First-principles data

| formula | space group | functional | result |
|---|---|---|---|
| Sr3Au9In2 | Immm | r2SCAN | average volume of strontium atoms by Bader partitioning 18.6 Å³; average volume of gold atoms by Bader partitioning 25.1 Å³; average volume of indium atoms by Bader partitioning 19.7 Å³ |
| BaCaLa2Pt | P4/mmm | r2SCAN | average volume of barium atoms by Bader partitioning 42.7 Å³; average volume of calcium atoms by Bader partitioning 19.9 Å³; average volume of lanthanum atoms by Bader partitioning 44.8 Å³; average volume of platinum atoms by Bader partitioning 47.5 Å³ |
| CaRh2Zn4 | P42/mnm | r2SCAN | average volume of calcium atoms by Bader partitioning 13.4 Å³; average volume of rhodium atoms by Bader partitioning 22.4 Å³; average volume of zinc atoms by Bader partitioning 14.2 Å³ |
| Hf2RhGe2 | P4/mbm | r2SCAN | average volume of hafnium atoms by Bader partitioning 14.7 Å³; average volume of rhodium atoms by Bader partitioning 20.4 Å³; average volume of germanium atoms by Bader partitioning 17.8 Å³ |